Simulation summary

| formula | space group | system | method | remark | result |
|---|---|---|---|---|---|
| HfMoSb | I4/mmm, tetragonal | - | r2SCAN | - | volumetric mass density 10.39 g/cm^3; cohesive energy per atom 5.22 eV atom⁻¹; Fermi-level density of states 0.17 per eV per atom |
| YGe0.5Co0.5 | Cmcm | random alloy | r2SCAN | - | mixing energy per atom (ΔE_mix) 30.4 meV/atom; interaction parameter of mixing Ω_mix 0.243 eV per shared site; net spin magnetization 0.00 μB/atom; volumetric mass density 5.82 g/cm^3; excess volume relative to Vegard's law 1.3 % |
| Sr2N | P-3m1, trigonal | - | r2SCAN+rVV10 | - | daylight transmittance of a 10 nm film 63 %; width of the photon-energy range with hyperbolic dispersion 0.83 eV; average interband ε₂ between 800 and 2500 nm 0.08 |
| Eu3UO6 | R-3 | - | HSE06 | - | calculated single-spin-channel band gap 5.76 eV |
| film of face-centered cubic platinum(110) on cubic gallium phosphide (110) | - | - | r2SCAN+rVV10 | - | shortest distance across the interface 2.22 Å; interface dipole potential step ΔV 0.80 eV |
| B6Sb | R-3m, rhombohedral | - | r2SCAN | - | C11 398 GPa; C12 105 GPa; C13 48.3 GPa; C33 325 GPa; C44 141 GPa; C14 -4.7 GPa |
| Y3CuGeSe7 | P63, hexagonal | N at the Se position (NSe), on the 6c site with fractional coordinates (0.09, 0.57, 0.75) | r2SCAN with HSE06 band edges | further charges may be stable | trap level Et − Ev (0/-) 0.30 eV; trap depth Ec − Et (0/-) 1.76 eV |
| Au | R-3m, rhombohedral | - | r2SCAN | without LO-TO splitting | top zone-centre optical mode 117 cm^-1 |
| LaP5O14 | P1 | - | r2SCAN+SOC | - | Eg (r2SCAN+SOC) 5.78 eV |
| LaBi3Mo4N12 | C2, monoclinic | - | vdW-DF3-opt2 | - | average volume per atom 16.3 Å³ per atom |
| Y6BeI12 | Pm, monoclinic | - | r2SCAN | - | heat of formation -1.26 eV atom⁻¹ |
| C15H11ClO2 | P-1 | - | r2SCAN+rVV10 | - | EFG Vzz (Cl) 34.2 ×10²¹ V/m²; EFG asymmetry parameter η at the Cl site 0.16; modulus of the chlorine nuclear quadrupole coupling e²Qq/h 67.6 MHz; frequency of the uppermost Cl NQR line 34.0 MHz |
| CaBi2O5 | Cmcm | - | r2SCAN+SOC | The undoped crystal's own electrons and holes change the coefficient by 10 μV/K or more up to 10²¹ per cm³ at 300 K, up to 10²¹ at 600 K and up to 10²¹ at 900 K, and the second set's often at heavier doping and lower temperature too. Those values, of which some even have their sign reversed, hang on the overlap, and on giving electrons and holes the same relaxation time. r2SCAN can close a real gap. HSE06 gives these bands no gap | intrinsic S at 300 K -3 μV K⁻¹; intrinsic S at 600 K -5 μV K⁻¹; intrinsic S at 900 K -6 μV K⁻¹ |
| NaPbYBr6 | P-31c | - | HSE06 | - | calculated electronic band gap 4.17 eV |
| film of tetragonal SrNb4O6(001) on orthorhombic AuSn4(010) | - | - | r2SCAN+rVV10 | - | work of separation per unit area 1.07 J m⁻²; shortest distance across the interface 3.37 Å; V_CPD -2.32 eV |
| ordered MoSe0.5S1.5 | Pm, monoclinic | sheet, number of layers: 1 | HSE06+D3 | - | cleavage energy 0.35 J m⁻² |